| Formula | Symmetry | System | Theory | Remark | Result |
|---|---|---|---|---|---|
| Zr$_3$Ru$_2$Pt | P4/mmm | (001) biaxial strain, ε = +1% | PBEsol+DMFT | - | electronic specific heat coefficient 12.228 mJ/(mol K²) |
| La$_2$MnNiGe$_4$ | Amm2 | - | DFT-r2SCAN | - | ΔE$_{hull}$ 50 meV atom⁻¹; crystal binding energy relative to isolated atoms 4.61 eV per atom; density of states at the Fermi energy 0.48 per eV per atom; bare Sommerfeld coefficient 9.12 mJ/(mol K²); crystal density 6.96 g/cm3 |
| glassy B$_{0.116}$C$_{0.884}$:H (14 at.% H, 1.926 g/cc) | - | - | r2SCAN+rVV10 | a learned potential made the glass | vibrational entropy at 300 K 0.726 k_B per atom; zero-point energy 178 meV atom⁻¹ |
| Ag$_3$TaTe$_4$ | P$\bar{4}$3m | - | r2SCAN, harmonic, at constant volume | - | constant-volume heat capacity at 298 K (r2SCAN, harmonic approximation) 193.6 J/(mol K) |
| VMnFeIn | F-43m | on the lattice of VMnFeAl | PBEsol+DMFT | - | electronic specific heat coefficient 21.964 mJ/(mol K²) |
| NbVSe$_5$ | P4/nmm | - | PBEsol+DMFT | - | electronic specific heat coefficient 7.049 mJ/(mol K²) |
| La$_2$Mg$_3$Ag$_9$ | C222 | - | DFT-r2SCAN | - | ΔE$_{hull}$ 0.0 meV atom⁻¹; crystal binding energy relative to isolated atoms 3.03 eV per atom; density of states at the Fermi energy 0.45 per eV per atom; bare Sommerfeld coefficient 14.8 mJ/(mol K²); crystal density 7.62 g/cm3 |
| Tl$_2$AgPdCl$_6$ | I4/m | - | r2SCAN+rVV10 | - | ΔE$_{hull}$ 0.0 meV atom⁻¹; crystal binding energy relative to isolated atoms 2.96 eV per atom; density of states at the Fermi energy 0.17 per eV per atom; bare Sommerfeld coefficient 4.1 mJ/(mol K²); crystal density 5.67 g/cm3; formation energy per atom including spin-orbit coupling -0.903 eV per atom |